DFT results

formula  space group  theory  result
CsAgMgTe₂ (cesium silver magnesium telluride)  I-4m2, #119  r2SCAN+rVV10  closest Ag–Te contact distance 2.85 Å; closest Mg–Te contact distance 2.85 Å; closest Cs–Te contact distance 3.93 Å
K3CuSe2  R-3c  r2SCAN+rVV10  closest Cu–Se contact distance 2.24 Å; closest K–Se contact distance 3.28 Å
intermetallic La₂Pt₃Zn₅  Ibam, #72  r²SCAN  closest Pt–Zn contact distance 2.53 Å; first-neighbor distance r(Zn–Zn) 2.59 Å; closest La–Pt contact distance 3.10 Å
Sr2Zn5Si3  P4mm  r²SCAN  first-neighbor distance r(Si–Si) 2.42 Å; closest Zn–Si contact distance 2.48 Å; closest Sr–Si contact distance 3.23 Å
Ba₂CaB₁₈ (barium calcium boride)  P4/mmm, #123  r²SCAN  first-neighbor distance r(B–B) 1.67 Å; closest Ca–B contact distance 3.07 Å; closest Ba–B contact distance 3.11 Å
intermetallic NbMn  Pm-3m, #221  r²SCAN  closest Nb–Mn contact distance 2.64 Å
NbNi₂Te₂Se  P2₁/m, #11  r2SCAN+rVV10  closest Ni–Se contact distance 2.38 Å; closest Ni–Te contact distance 2.50 Å; closest Ni–Nb contact distance 2.60 Å
In₂HfTeO₈  Cmmm, #65  r²SCAN  closest Te–O contact distance 1.92 Å; closest Hf–O contact distance 2.01 Å; closest In–O contact distance 2.10 Å
BaNiPuS4  P-1  r²SCAN  closest Ni–S contact distance 2.19 Å; closest Pu–S contact distance 2.72 Å; closest Ba–S contact distance 3.04 Å
La6CoRh2Au  R3  r²SCAN  closest La–Co contact distance 2.76 Å; closest La–Rh contact distance 2.88 Å; closest Rh–Au contact distance 3.00 Å
MgTiNb  Cmme  r²SCAN  closest Ti–Nb contact distance 2.77 Å; first-neighbor distance r(Mg–Mg) 2.90 Å
LaAuAs  P63/mmc  r²SCAN  closest Au–As contact distance 2.69 Å; closest La–Au contact distance 3.05 Å; closest La–As contact distance 3.15 Å
intermetallic La₃Ag₉Ga₂  Immm, #71  r²SCAN  closest Ag–Ga contact distance 2.66 Å; first-neighbor distance r(Ag–Ag) 2.74 Å; closest La–Ag contact distance 3.20 Å; closest La–Ga contact distance 3.25 Å
Co₇Ge (cobalt germanide)  Pmm2, #25  r²SCAN  first-neighbor distance r(Co–Co) 2.45 Å; closest Co–Ge contact distance 2.48 Å
intermetallic TaNi₂  I4/mmm, #139  r²SCAN  closest Ta–Ni contact distance 2.58 Å
hexagonal Na₃P  -  r²SCAN  closest Na–P contact distance 2.85 Å
intermetallic V₃Al  Pm-3n, #223  r²SCAN  first-neighbor distance r(V–V) 2.42 Å; closest V–Al contact distance 2.71 Å
RbAcS₂ (rubidium actinium sulfide)  R-3m, #166  r2SCAN+rVV10  closest Ac–S contact distance 3.01 Å; closest Rb–S contact distance 3.40 Å
Cs₄AuF (cesium gold fluoride)  Cmcm, #63  r²SCAN  closest Cs–F contact distance 2.80 Å; closest Cs–Au contact distance 3.62 Å
Sc6Ag5Zn  Immm  r²SCAN  closest Sc–Ag contact distance 2.93 Å; closest Sc–Zn contact distance 2.93 Å
K₂CuMnSe₄ (potassium copper manganese selenide)  Fddd, #70  r2SCAN+rVV10  closest Mn–Se contact distance 2.28 Å; closest Cu–Se contact distance 2.39 Å; closest K–Se contact distance 3.37 Å
Cs₃La₂TbTe₆ (cesium lanthanum terbium telluride)  C2/m, #12  r2SCAN+rVV10  closest Tb–Te contact distance 3.13 Å; closest La–Te contact distance 3.24 Å; closest Cs–Te contact distance 3.78 Å
PbAl2Ti2O8  P-3  r²SCAN  closest Al–O contact distance 1.74 Å; closest Ti–O contact distance 1.75 Å; closest Pb–O contact distance 2.61 Å
La4Sb3Se  P2/c  r2SCAN+rVV10  closest La–Se contact distance 3.17 Å; closest La–Sb contact distance 3.20 Å
Cs₄UO₂(PO₄)₂  P4₂/nmc, #137  r²SCAN  closest P–O contact distance 1.52 Å; closest U–O contact distance 1.82 Å; closest Cs–O contact distance 2.94 Å
Sr2AgAuP2  P-6m2  r²SCAN  closest Ag–P contact distance 2.52 Å; closest Au–P contact distance 2.52 Å; closest Sr–Au contact distance 3.29 Å
C₁₇H₂₀N₂O  P1, #1  r2SCAN+rVV10  closest H–N contact distance 1.01 Å; closest C–H contact distance 1.08 Å; closest C–O contact distance 1.23 Å; closest C–N contact distance 1.35 Å; first-neighbor distance r(C–C) 1.39 Å
intermetallic ScMo  P4/nmm, #129  r²SCAN  first-neighbor distance r(Mo–Mo) 2.67 Å; closest Sc–Mo contact distance 2.88 Å
K₂Ni₂Se₅ (potassium nickel selenide)  C2/c, #15  r2SCAN+rVV10  closest Ni–Se contact distance 2.30 Å; closest K–Se contact distance 3.24 Å
Ca₂MnTiO₆ (calcium manganese titanium oxide)  P2₁/c, #14  r2SCAN+U  closest Mn–O contact distance 1.90 Å; closest Ti–O contact distance 1.95 Å; closest Ca–O contact distance 2.34 Å
C₆H₈MnN₈O₄  Pnnm, #58  r2SCAN+rVV10  closest N–H contact distance 1.02 Å; closest C–H contact distance 1.08 Å; closest C–O contact distance 1.25 Å; closest C–N contact distance 1.31 Å; closest Mn–O contact distance 2.17 Å
U₂Nb₃Ge₄ (uranium niobium germanide)  Pnma, #62  r²SCAN  closest Nb–Ge contact distance 2.64 Å; first-neighbor distance r(Ge–Ge) 2.66 Å; closest U–Ge contact distance 2.87 Å